Computed values

| compound | space group | functional | result |
|---|---|---|---|
| Ga4Cu5Ca2 | Fmmm, No. 69 | DFT-r2SCAN | energy above the ground-state hull 45 meV per atom; crystal binding energy relative to isolated atoms 3.46 eV per atom; D(EF) 0.37 per eV per atom; Sommerfeld constant without mass enhancement 9.6 mJ/(mol K²); mass density 5.99 g cm⁻³ |
| Pd8SbSe2 | C2/m, No. 12 | DFT-r2SCAN | energy above the ground-state hull 59 meV per atom; crystal binding energy relative to isolated atoms 3.93 eV per atom; D(EF) 0.44 per eV per atom; Sommerfeld constant without mass enhancement 11.4 mJ/(mol K²); mass density 10.45 g cm⁻³; E_form (SOC) -0.255 eV per atom |